AMSET without the carriers' screening of phonons (r2SCAN's bands fitted to HSE06's, with spin-orbit coupling) run on Cu2Ga2Te3S [C2] finished: thermoelectric power from AMSET for 10¹⁹ holes/cm³ at 600 K = 376 μV/K, polar optical phonon scattering rate of holes in the pure crystal at 600 K = 43.5 per ps, relative contribution of polar optical phonons to hole scattering in the pure crystal at 600 K = 92 %, p-type power factor anisotropy at 600 K (AMSET, best-axis peak over worst-axis value at the same doping) = 1.2